DFT results

Compound & Space group & Theory & Remark & Result \\
\hline
Tl2VO3 & Cmc21 & r2SCAN+U & the magnetic order is undecided & highest magnetic moment on any atom 0.72 μ_B; J$_{s}$ 0.05 T \\
Mg3CdV4F16 & Imm2 & r2SCAN+U & the magnetic order is undecided & highest magnetic moment on any atom 2.29 μ_B; J$_{s}$ 0.00 T; energy of the lowest non-ferromagnetic order relative to the ferromagnetic state -1 meV per magnetic atom \\
Bi$_{5}$Fe$_{2}$O$_{12}$ & P1, no. 1 & r2SCANh & - & highest magnetic moment on any atom 3.90 μ_B; J$_{s}$ 0.04 T; energy of the lowest non-ferromagnetic order relative to the ferromagnetic state -8 meV per magnetic atom \\
SrSc$_{2}$O$_{2}$ & P4/nmm, no. 129 & r2SCAN & the magnetic order is undecided & highest magnetic moment on any atom 0.06 μ_B; J$_{s}$ 0.02 T; absolute value of the spin polarization at E$_{F}$ 3 % \\
CaMnAl$_{2}$O$_{6}$ & P3$_{1}$12, no. 151 & r2SCAN+U & - & highest magnetic moment on any atom 2.64 μ_B; J$_{s}$ 0.00 T; energy of the lowest non-ferromagnetic order relative to the ferromagnetic state -1 meV per magnetic atom \\
Fe$_{2}$ReIn & Cmcm, no. 63 & r2SCAN & the magnetic order is undecided & highest magnetic moment on any atom 2.92 μ_B; J$_{s}$ 1.00 T; absolute value of the spin polarization at E$_{F}$ 13 %; energy of the lowest non-ferromagnetic order relative to the ferromagnetic state 0.0 meV per magnetic atom \\
V$_{2}$ZnSi$_{3}$ & P$\bar{1}$, no. 2 & r2SCAN & - & highest magnetic moment on any atom 0.83 μ_B; J$_{s}$ 0.00 T; absolute value of the spin polarization at E$_{F}$ 0.00 % \\
Sc$_{5}$Si$_{2}$Te$_{2}$ & Cmce, no. 64 & r2SCAN & - & highest magnetic moment on any atom 0.39 μ_B; J$_{s}$ 0.12 T; absolute value of the spin polarization at E$_{F}$ 6 % \\
NiHfS$_{3}$ & R$\bar{3}$, no. 148 & r2SCAN+rVV10 & - & highest magnetic moment on any atom 1.35 μ_B; J$_{s}$ 0.00 T; energy of the lowest non-ferromagnetic order relative to the ferromagnetic state -39 meV per magnetic atom \\
antiperovskite Fe3InN & Pm-3m & r2SCAN & - & highest magnetic moment on any atom 2.08 μ_B; J$_{s}$ 1.25 T; absolute value of the spin polarization at E$_{F}$ 78 %; energy of the lowest non-ferromagnetic order relative to the ferromagnetic state 29 meV per magnetic atom \\
LiV2CS2 & P-3m1 & r2SCAN & - & highest magnetic moment on any atom 0.72 μ_B; J$_{s}$ 0.00 T; absolute value of the spin polarization at E$_{F}$ 0.00 %; energy of the lowest non-ferromagnetic order relative to the ferromagnetic state -21 meV per magnetic atom \\
Sr$_{2}$CrO$_{3}$ & Immm, no. 71 & r2SCAN0 & - & highest magnetic moment on any atom 2.85 μ_B; J$_{s}$ 0.00 T; energy of the lowest non-ferromagnetic order relative to the ferromagnetic state -197.5 meV per magnetic atom \\